crystal & space group & theory & remark & result \\
\hline
ZrTaNb$_2$N$_4$ & Pmm2 & PBEsol & - & unit cell volume (8 atoms) 85.89 Å³; volume per atom 10.74 Å³ \\
CsPS2 & R-3m & MACE-MPA-0 (machine-learned potential) & - & cell volume V (hexagonal axes, Z = 3) 301.1 Å³ \\
Ti$_2$NbCo & P4/mmm & r2SCAN & - & conventional cell volume (Z = 1) 60.71 Å³; volume per atom 15.18 Å³ \\
PtAl7 & Fm-3m & PBEsol & - & cell volume V 492.4 Å³; number of formula units Z 4 \\
GaTaO$_3$ & R3m & r2SCAN & - & cell volume (hexagonal axes) 192.2 Å³; number of atoms in the cell 15 \\
W$_2$SiO$_6$ & P2$_1$/c & r2SCAN+U & - & unit cell volume (36 atoms) 410.8 Å³ \\
BaReO$_3$N & P2$_1$/c & HSE06 & - & unit-cell volume 438.0 Å³; number of formula units Z 4; volume per atom 18.25 Å³ \\
PbSr$_2$RhO$_5$ & Immm & r2SCAN & - & volume of the unit cell 265.2 Å³; number of atoms in the cell 18 \\
FeAs$_3$O$_7$ & C222$_1$ & PBEsol & not the ground state & unit cell volume 481.6 Å³; number of atoms in the cell 44 \\
Ba$_4$PtSe$_3$ & Pm$\bar{3}$m & r2SCAN+rVV10 & - & unit-cell volume 280.6 Å³; number of atoms in the cell 8 \\
InGa$_2$Sb$_3$ & P6$_3$mc & PET-OMat-S+D3(BJ) (machine-learned potential) & - & cell volume (12 atoms) 370.8 Å³ \\
cubic Mg$_2$Si & - & PBE & - & unit-cell volume (Z = 4) 257.3 Å³ \\